Calculated properties

## orthorhombic magnesium cadmium zinc oxide (Mg₂CdZn₂O₅) [Imm2, No. 44]
PET-OMat-S (machine-learned potential) results
conventional cell volume (20 atoms): 263.1 Å³

## C14 YMg₂
DFT (r2SCAN) results
conventional cell volume (Z = 4): 312.8 Å³

## monoclinic molybdenum arsenide (Mo₂As₃) [C2/m, No. 12]
DFT (r2SCAN) results
conventional cell volume (Z = 4): 348.7 Å³

## AgBaF3 [Pm-3m]
SevenNet-l3i5 (machine-learned potential) results
conventional cell volume (Z = 1): 97.20 Å³

## cubic intermetallic HfPdCuIn [F4̄3m, No. 216]
DFT (LDA) results
conventional cell volume: 255.8 Å³
number of formula units Z: 4
volume per atom: 15.99 Å³

## monoclinic iridium fluoride (IrF₅) [C2/c, No. 15]
r²SCAN+rVV10 results
conventional cell volume (Z = 4): 301.9 Å³

## monoclinic strontium tungsten oxide (Sr₂W₂O₇) [C2/c, No. 15]
r²SCAN+U results
conventional cell volume (44 atoms): 595.8 Å³

## tetragonal intermetallic TmMgSn [I4/mmm, No. 139]
DFT (r2SCAN) results
conventional cell volume: 295.7 Å³
number of formula units Z: 4

## trigonal strontium scandium titanium oxide (Sr₃Sc₂TiO₉) [P3̄m1, No. 164]
DFT (r2SCAN) results
conventional cell volume (15 atoms): 198.5 Å³

## rhombohedral strontium tin hydride (SrSnH₆) [R3̄m, No. 166]
DFT (r2SCAN) results
conventional cell volume (hexagonal axes): 280.1 Å³
number of formula units Z: 3

## cubic V₄SiTe₈ [F4̄3m, No. 216]
r²SCAN+rVV10 results
conventional cell volume (Z = 4): 1352 Å³

## rhombohedral Li₃Ti₃Ta₅Ir₈Si₈ [R3m, No. 160]
DFT (r2SCAN) results
conventional cell volume (hexagonal axes): 1252 Å³
number of atoms in the cell: 81
volume per atom: 15.46 Å³

## monoclinic silver copper selenide (AgCuSe) [C2/m, No. 12]
r²SCAN+rVV10 results
conventional cell volume (Z = 8): 441.1 Å³

## rhombohedral GeSi₇C₈ [R3m, No. 160]
SevenNet-0 (machine-learned potential) results
conventional cell volume (hexagonal axes): 513.9 Å³
number of formula units Z: 3
volume per atom: 10.71 Å³

## K2(N3)Cl [R-3m]
r²SCAN+rVV10 results
conventional cell volume (hexagonal axes): 424.1 Å³
number of atoms in the cell: 18
volume per atom: 23.56 Å³

## triclinic barium yttrium vanadium oxide (BaYV₂O₆) [P1̄, No. 2]
PBE+U results
conventional cell volume (20 atoms): 246.8 Å³

## LiMg2InTe4 [I-4]
r²SCAN+rVV10 results
conventional cell volume (16 atoms): 527.2 Å³
volume per atom: 32.95 Å³

## rhombohedral titanium gallium carbide (Ti₆GaC) [R3̄, No. 148]
DFT (r2SCAN) results
conventional cell volume (hexagonal axes): 372.7 Å³
number of atoms in the cell: 24

## hexagonal palladium platinum indium germanide (Pd₃Pt₃In₂Ge) [P6̄2m, No. 189]
DFT (r2SCAN) results
conventional cell volume (Z = 1): 149.4 Å³

## tetragonal intermetallic HfTiMoAg [P4mm, No. 99]
TM results
conventional cell volume (Z = 1): 69.87 Å³

## trigonal strontium cadmium phosphide (SrCd₅P₄) [P3̄m1, No. 164]
DFT-PBEsol results
conventional cell volume: 218.8 Å³
number of formula units Z: 1

## MoCo3Si5 [I-4m2]
DFT (LDA) results
conventional cell volume (18 atoms): 230.6 Å³

## monoclinic rubidium sulfide (RbS₃) [P2₁/c, No. 14]
r²SCAN+rVV10 results
conventional cell volume: 921.6 Å³
number of formula units Z: 8

## Li3N [P6/mmm]
DFT-PBE results
conventional cell volume: 44.20 Å³
number of atoms in the cell: 4
volume per atom: 11.05 Å³